Calculated properties

Task: estimate the r2SCAN meta-GGA result for SnPdTe (space group F-43m).
Answer: average C_abs/V of a small sphere in water (λ = 400–700 nm) 11.9 μm² per μm³

Q: What does r2SCAN meta-GGA give for NbAs (space group I4_1md)?
A: The average C_abs/V of a small sphere in water (λ = 400–700 nm) is 10.7 μm² per μm³.

Task: estimate the GGA-PBEsol result for Al2Pt2Ba (space group P4/nmm) (wavelength: 633, thickness: 10).
Answer: average C_abs/V of a small sphere in water (λ = 400–700 nm) 27.9 μm² per μm³, average C_abs/V of a small sphere in water (λ = 700–1350 nm) 4.8 μm² per μm³ and mean interband contribution to Im ε between 800 and 2500 nm 37.5

Task: estimate the GGA-PBEsol result for Sn7Sc2 (space group I-4m2) (wavelength: 633, thickness: 10).
Answer: average C_abs/V of a small sphere in water (λ = 400–700 nm) 12.1 μm² per μm³, average C_abs/V of a small sphere in water (λ = 700–1350 nm) 2.4 μm² per μm³ and mean interband contribution to Im ε between 800 and 2500 nm 73.6